Calculated properties

## FeCu3 (R-3m)
r2SCAN meta-GGA results
average volume of iron atoms by Bader partitioning: 11.6 Å^3
average volume of copper atoms by Bader partitioning: 11.6 Å^3

## Sr2PdSn (Amm2)
r2SCAN meta-GGA results
average volume of strontium atoms by Bader partitioning: 23.1 Å^3
average volume of palladium atoms by Bader partitioning: 38.6 Å^3
average volume of tin atoms by Bader partitioning: 43.9 Å^3

## Ni2IrSi (P4/mmm)
r2SCAN meta-GGA results
average volume of nickel atoms by Bader partitioning: 10.0 Å^3
average volume of iridium atoms by Bader partitioning: 16.9 Å^3
average volume of silicon atoms by Bader partitioning: 9.7 Å^3

## ScMn6Sn4Ge2 (Amm2)
r2SCAN meta-GGA results
average volume of scandium atoms by Bader partitioning: 12.7 Å^3
average volume of manganese atoms by Bader partitioning: 13.4 Å^3
average volume of tin atoms by Bader partitioning: 24.7 Å^3
average volume of germanium atoms by Bader partitioning: 19.1 Å^3

## ErTmO2Se (P21/m)
r2SCAN meta-GGA results
average volume of erbium atoms by Bader partitioning: 13.9 Å^3
average volume of thulium atoms by Bader partitioning: 13.6 Å^3
average volume of oxygen atoms by Bader partitioning: 12.9 Å^3
average volume of selenium atoms by Bader partitioning: 35.3 Å^3

## barium monotelluride (P6_3/mmc)
r2SCAN+rVV10 results
average volume of barium atoms by Bader partitioning: 31.0 Å^3
average volume of tellurium atoms by Bader partitioning: 54.8 Å^3

## Gd3CoNi (C2/m)
r2SCAN meta-GGA results
average volume of gadolinium atoms by Bader partitioning: 23.4 Å^3
average volume of cobalt atoms by Bader partitioning: 25.1 Å^3
average volume of nickel atoms by Bader partitioning: 21.2 Å^3

## C9H19ClN2O2S2Si (Pc)
r2SCAN+rVV10 results
average volume of chlorine atoms by Bader partitioning: 34.3 Å^3

## BaPd2InGe (P4/nmm)
r2SCAN meta-GGA results
average volume of barium atoms by Bader partitioning: 25.2 Å^3
average volume of palladium atoms by Bader partitioning: 22.8 Å^3
average volume of indium atoms by Bader partitioning: 22.8 Å^3
average volume of germanium atoms by Bader partitioning: 19.3 Å^3

## Cu2CoGa (P4/mmm)
r2SCAN meta-GGA results
average volume of copper atoms by Bader partitioning: 11.8 Å^3
average volume of cobalt atoms by Bader partitioning: 11.8 Å^3
average volume of gallium atoms by Bader partitioning: 12.6 Å^3

## Y3Al3Si2 (Cmcm)
r2SCAN meta-GGA results
average volume of yttrium atoms by Bader partitioning: 17.1 Å^3
average volume of aluminum atoms by Bader partitioning: 17.6 Å^3
average volume of silicon atoms by Bader partitioning: 32.0 Å^3

## KAg3HfS4 (P-43m)
r2SCAN+rVV10 results
average volume of potassium atoms by Bader partitioning: 23.2 Å^3
average volume of silver atoms by Bader partitioning: 24.9 Å^3
average volume of hafnium atoms by Bader partitioning: 13.6 Å^3
average volume of sulfur atoms by Bader partitioning: 31.8 Å^3